Formula	Symmetry	System	expt.	Theory	Remark	Result
LaO(OH)	P63mc	-	LaO(OH) (monoclinic, P21/m): density = 5360 kg/m³	r²SCAN+D4	-	density 5.76 g/cc; E_compound − E_competing phases 126 meV/atom
PdSeO₃	No. 11	two-dimensional crystal, thickness of 2 layers	-	rev-vdW-DF2	-	cleavage energy E_cl 0.4 J m⁻²
ScTiN₂	No. 166	-	-	r2SCAN meta-GGA	-	density 4.87 g/cc; E_compound − E_competing phases -1 meV/atom; cohesive energy of the solid 6.64 eV per atom
SrMgAl2	Cmcm	-	-	r2SCAN meta-GGA	-	solar absorptance of a flat surface 43 %; Q_LSP (−ε′/ε″) at 300 nm 0.83; spectral reflectance at 300 nm 59 %; visible light transmittance of a film 10 nm thick 29 %
LaGdAsTe	No. 11	-	-	DFT (PBE)	-	maximum local moment m_max 6.91 μB; μ_0M_s 0.00 T; abs(P(E_F)) 0.0 %; ferromagnetic stabilization energy relative to the lowest competing magnetic order -6 meV per magnetic atom
Zn₂PBr	No. 33	-	-	r2SCAN meta-GGA	-	magnetization M 0.0 μ_B/atom
GaAlAs₂	No. 156	-	-	r2SCAN meta-GGA	-	V/N 23 Å³/atom
GdNi₃B₂	No. 191	-	-	r2SCAN meta-GGA	-	magnetization M 1.3 μ_B/atom
ThPb₃	No. 221	-	-	r2SCAN meta-GGA	-	bulk resistivity at room temperature 26 uOhm cm
defect chalcopyrite CdAl₂Te₄	No. 82	under biaxial strain of +3% in the (001) plane, other dimensions fixed	-	r²SCAN+rVV10	-	electron band mass 0.23 m₀
AgFeC2O6	R-3	neutral O vacancy, 30-atom cell	-	DFT (PBE)	not the ground state	net μ_spin per cell 13 μB; largest atomic spin magnetic moment 3.464 μB
NaNCO	No. 160	ε_biax = +1% in the (0001) plane	-	DFT (PBEsol)	-	electron band mass 0.65 m₀
YSc₂In₂N₅	No. 71	-	-	r2SCAN meta-GGA	-	electron band mass 0.37 m₀
Ra₃PtI₄	No. 176	-	-	HSE06 hybrid DFT	-	computed bandgap energy 1.0 eV
SrHf₂N₃	No. 164	-	-	r2SCAN meta-GGA	-	V/N 13 Å³/atom
10^18 cm⁻³ Ga-doped 4H-SiC from growth at 1900 °C and anion share 0.8	-	-	-	VASP (PBEsol)	-	log10 p (cm^-3) 17.45; acceptor level measured from the valence-band edge 0.160 eV; log10 of the number of compensating elementary charges per cm³ 14.04; base-10 logarithm of the equilibrium solubility in cm⁻³ 19.37; dopant supersaturation -0.663 eV
Li₅Yb₂BiSb₂	No. 107	-	-	r²SCAN+rVV10	-	density 6.39 g/cc; E_compound − E_competing phases 30 meV/atom; cohesive energy of the solid 2.93 eV per atom; density of states at the Fermi level 0.12 per eV per atom
UTa₄C₅	No. 166	-	-	r2SCAN meta-GGA	-	density 14.42 g/cc; E_compound − E_competing phases -2 meV/atom; cohesive energy of the solid 8.19 eV per atom; density of states at the Fermi level 0.46 per eV per atom
Li₂CaSi	No. 123	(110) surface, d_slab = 5.0 Å	-	PW91	-	work function Φ 3.1 eV
BiGeTe₃	No. 148	-	-	r²SCAN+D4	-	formation energy -0.2 eV per atom
RbMgP	No. 129	(001) surface	-	r²SCAN+rVV10	-	γ_surf 0.2 J m⁻²
AcAuSb	No. 194	-	-	r2SCAN meta-GGA	-	density 10.30 g/cc; cohesive energy of the solid 4.25 eV per atom; density of states at the Fermi level 0.05 per eV per atom
ZrIr₃Pt₂Al₂	No. 123	-	-	r2SCAN meta-GGA	-	density 15.64 g/cc; E_compound − E_competing phases 22 meV/atom; cohesive energy of the solid 6.70 eV per atom; density of states at the Fermi level 0.37 per eV per atom
GaAl₅Sb₆	No. 6	-	-	HSE06@PBE	-	computed lowest direct bandgap 1.460 eV